Calculated properties

With r²SCAN, we obtain for the (001) surface of BaCu2S2 (Pnma) (ending in CuS over Cu) an empty surface state depth below E_C of 0.23 eV and a half the trace of the surface stress tensor (tensile positive) of 0.8 N/m.

Calculations on the (10-11) surface of Ca10(PO4)6Te (P-3) (outermost layer O (out of CaO2), subsurface Ca (out of CaO), O (out of CaO), O, PO, CaO (out of CaO2) and PO2) with r²SCAN yield an empty surface state depth below E_C of 0.23 eV and a half the trace of the surface stress tensor (tensile positive) of 0.5 N/m.

With r²SCAN, we obtain for the (001) surface of K2PbO2 (P-1) (outermost layer K, subsurface Pb) an empty surface state depth below E_C of 0.51 eV and a half the trace of the surface stress tensor (tensile positive) of 0.3 N/m.

With r²SCAN, we obtain for the (101) surface of LiSrN (P4_2/mmc) (outermost layer a half-occupied layer of Li, subsurface Sr) an empty surface state depth below E_C of 0.52 eV and a half the trace of the surface stress tensor (tensile positive) of 1.5 N/m.